Compound & Symmetry & Functional & Result \\
\hline
orthorhombic Ba$_{3}$Pd$_{4}$P$_{4}$ & Pmmm, no. 47 & r2SCAN & Ba 5d projected DOS at the Fermi level (states/eV per Ba atom) 0.22; Pd 4d projected DOS at the Fermi level (states/eV per Pd atom) 0.17; P 3p projected DOS at the Fermi level (states/eV per P atom) 0.38 \\
monoclinic BaAg$_{3}$As$_{2}$ & C2/m, no. 12 & r2SCAN & Ba 5d projected DOS at the Fermi level (states/eV per Ba atom) 0.16; Ag 4d projected DOS at the Fermi level (states/eV per Ag atom) 0.051; As 4s projected DOS at the Fermi level (states/eV per As atom) 0.030; As 4p projected DOS at the Fermi level (states/eV per As atom) 0.36 \\
tetragonal Sr$_{2}$Pd$_{3}$Ga$_{4}$Sn & P$\bar{4}$m2, no. 115 & r2SCAN & Sr 4d projected DOS at the Fermi level (states/eV per Sr atom) 0.49; Pd 4d projected DOS at the Fermi level (states/eV per Pd atom) 0.25; Ga 4s projected DOS at the Fermi level (states/eV per Ga atom) 0.056; Ga 4p projected DOS at the Fermi level (states/eV per Ga atom) 0.58; Sn 5s projected DOS at the Fermi level (states/eV per Sn atom) 0.030; Sn 5p projected DOS at the Fermi level (states/eV per Sn atom) 0.25 \\
HfFeSi2 & Pnma & r2SCAN & Hf 5d projected DOS at the Fermi level (states/eV per Hf atom) 0.26; Fe 3d projected DOS at the Fermi level (states/eV per Fe atom) 0.33; Si 3p projected DOS at the Fermi level (states/eV per Si atom) 0.050 \\
Y2IrAuC & P4/mmm & r2SCAN & Y 4d projected DOS at the Fermi level (states/eV per Y atom) 0.35; Ir 5d projected DOS at the Fermi level (states/eV per Ir atom) 0.24; Au 5d projected DOS at the Fermi level (states/eV per Au atom) 0.049; C 2p projected DOS at the Fermi level (states/eV per C atom) 0.084 \\
orthorhombic Mg$_{6}$Au$_{5}$Sn & Immm, no. 71 & r2SCAN & Au 5d projected DOS at the Fermi level (states/eV per Au atom) 0.045; Sn 5s projected DOS at the Fermi level (states/eV per Sn atom) 0.044; Sn 5p projected DOS at the Fermi level (states/eV per Sn atom) 0.49 \\
monoclinic Rb$_{3}$Tl$_{2}$NpSe$_{6}$ & C2/m, no. 12 & r2SCAN+rVV10 & Tl 6s projected DOS at the Fermi level (states/eV per Tl atom) 0.78; Tl 6p projected DOS at the Fermi level (states/eV per Tl atom) 0.020; Np 6d projected DOS at the Fermi level (states/eV per Np atom) 0.63; Np 5f projected DOS at the Fermi level (states/eV per Np atom) 0.50; Se 4p projected DOS at the Fermi level (states/eV per Se atom) 0.34 \\
monoclinic Sc$_{6}$SiTe$_{5}$ & C2/m, no. 12 & r2SCAN & Sc 3d projected DOS at the Fermi level (states/eV per Sc atom) 1.12; Si 3p projected DOS at the Fermi level (states/eV per Si atom) 0.032; Te 5s projected DOS at the Fermi level (states/eV per Te atom) 0.003; Te 5p projected DOS at the Fermi level (states/eV per Te atom) 0.056 \\
hexagonal Sc$_{6}$RuIn$_{2}$ & P$\bar{6}$2m, no. 189 & r2SCAN & Sc 3d projected DOS at the Fermi level (states/eV per Sc atom) 1.10; Ru 4d projected DOS at the Fermi level (states/eV per Ru atom) 0.52; In 5s projected DOS at the Fermi level (states/eV per In atom) 0.026; In 5p projected DOS at the Fermi level (states/eV per In atom) 0.47 \\
hexagonal CuSb & P6$_{3}$/mmc, no. 194 & r2SCAN & Cu 3d projected DOS at the Fermi level (states/eV per Cu atom) 0.14; Sb 5s projected DOS at the Fermi level (states/eV per Sb atom) 0.057; Sb 5p projected DOS at the Fermi level (states/eV per Sb atom) 0.58 \\
monoclinic Ti$_{8}$IrSi$_{2}$ & C2/m, no. 12 & r2SCAN & Ti 3d projected DOS at the Fermi level (states/eV per Ti atom) 1.14; Ir 5d projected DOS at the Fermi level (states/eV per Ir atom) 0.21; Si 3p projected DOS at the Fermi level (states/eV per Si atom) 0.12 \\
tetragonal LaMgRhSn$_{2}$ & P4/nmm, no. 129 & r2SCAN & La 5d projected DOS at the Fermi level (states/eV per La atom) 0.56; La 4f projected DOS at the Fermi level (states/eV per La atom) 0.087; Rh 4d projected DOS at the Fermi level (states/eV per Rh atom) 0.47; Sn 5s projected DOS at the Fermi level (states/eV per Sn atom) 0.032; Sn 5p projected DOS at the Fermi level (states/eV per Sn atom) 0.36 \\
monoclinic AuSb$_{2}$O$_{6}$ & P2$_{1}$/c, no. 14 & r2SCAN & Au 5d projected DOS at the Fermi level (states/eV per Au atom) 0.38; Sb 5s projected DOS at the Fermi level (states/eV per Sb atom) 0.015; Sb 5p projected DOS at the Fermi level (states/eV per Sb atom) 0.010; O 2p projected DOS at the Fermi level (states/eV per O atom) 0.065 \\
HfNb2Zn & P4/mmm & r2SCAN & Hf 5d projected DOS at the Fermi level (states/eV per Hf atom) 0.78; Nb 4d projected DOS at the Fermi level (states/eV per Nb atom) 0.83; Zn 3d projected DOS at the Fermi level (states/eV per Zn atom) 0.017 \\
orthorhombic BiSn$_{2}$Te$_{3}$ & Immm, no. 71 & r2SCAN+rVV10 & Bi 6s projected DOS at the Fermi level (states/eV per Bi atom) 0.006; Bi 6p projected DOS at the Fermi level (states/eV per Bi atom) 0.97; Sn 5s projected DOS at the Fermi level (states/eV per Sn atom) 0.019; Sn 5p projected DOS at the Fermi level (states/eV per Sn atom) 0.39; Te 5s projected DOS at the Fermi level (states/eV per Te atom) 0.052; Te 5p projected DOS at the Fermi level (states/eV per Te atom) 0.11 \\
monoclinic La$_{5}$Mg$_{8}$Ge$_{8}$ & C2/m, no. 12 & r2SCAN & La 5d projected DOS at the Fermi level (states/eV per La atom) 0.69; La 4f projected DOS at the Fermi level (states/eV per La atom) 0.056; Ge 4s projected DOS at the Fermi level (states/eV per Ge atom) 0.010; Ge 4p projected DOS at the Fermi level (states/eV per Ge atom) 0.098 \\
trigonal YMgZn$_{2}$Ga$_{2}$ & P$\bar{3}$m1, no. 164 & r2SCAN & Y 4d projected DOS at the Fermi level (states/eV per Y atom) 0.63; Zn 3d projected DOS at the Fermi level (states/eV per Zn atom) 0.011; Ga 4s projected DOS at the Fermi level (states/eV per Ga atom) 0.013; Ga 4p projected DOS at the Fermi level (states/eV per Ga atom) 0.35 \\
orthorhombic titanium monosilicide & Cmcm, no. 63 & r2SCAN & Ti 3d projected DOS at the Fermi level (states/eV per Ti atom) 0.53; Si 3p projected DOS at the Fermi level (states/eV per Si atom) 0.047 \\
monoclinic Sr$_{2}$CaLaSe$_{4}$ & P2/m, no. 10 & r2SCAN+rVV10 & Sr 4d projected DOS at the Fermi level (states/eV per Sr atom) 0.31; Ca 3d projected DOS at the Fermi level (states/eV per Ca atom) 0.21; La 5d projected DOS at the Fermi level (states/eV per La atom) 0.92; La 4f projected DOS at the Fermi level (states/eV per La atom) 0.12; Se 4p projected DOS at the Fermi level (states/eV per Se atom) 0.033 \\
TiRhIrGe & I-4m2 & r2SCAN & Ti 3d projected DOS at the Fermi level (states/eV per Ti atom) 0.30; Rh 4d projected DOS at the Fermi level (states/eV per Rh atom) 0.17; Ir 5d projected DOS at the Fermi level (states/eV per Ir atom) 0.11; Ge 4s projected DOS at the Fermi level (states/eV per Ge atom) 0.004; Ge 4p projected DOS at the Fermi level (states/eV per Ge atom) 0.10 \\
orthorhombic Mg$_{3}$IrPt$_{2}$ & Cmmm, no. 65 & r2SCAN & Ir 5d projected DOS at the Fermi level (states/eV per Ir atom) 0.29; Pt 5d projected DOS at the Fermi level (states/eV per Pt atom) 0.12 \\
monoclinic Rh$_{2}$Zn$_{2}$Al$_{7}$ & C2/m, no. 12 & r2SCAN & Rh 4d projected DOS at the Fermi level (states/eV per Rh atom) 0.21; Zn 3d projected DOS at the Fermi level (states/eV per Zn atom) 0.009; Al 3p projected DOS at the Fermi level (states/eV per Al atom) 0.17 \\
tetragonal LaYIn & I4mm, no. 107 & r2SCAN & La 5d projected DOS at the Fermi level (states/eV per La atom) 0.58; La 4f projected DOS at the Fermi level (states/eV per La atom) 0.062; Y 4d projected DOS at the Fermi level (states/eV per Y atom) 0.56; In 5s projected DOS at the Fermi level (states/eV per In atom) 0.010; In 5p projected DOS at the Fermi level (states/eV per In atom) 0.35 \\
rhombohedral Ba$_{3}$PaO$_{6}$ & R$\bar{3}$, no. 148 & r2SCAN & Ba 5d projected DOS at the Fermi level (states/eV per Ba atom) 0.090; Pa 6d projected DOS at the Fermi level (states/eV per Pa atom) 0.004; Pa 5f projected DOS at the Fermi level (states/eV per Pa atom) 0.26; O 2p projected DOS at the Fermi level (states/eV per O atom) 0.57 \\